{"compound": "NaMo6Se8", "space_group": "R-3", "method": "r2SCAN", "resistivity–mean free path product along the worst axis [×10⁻¹⁶ Ω m²]": 72.8}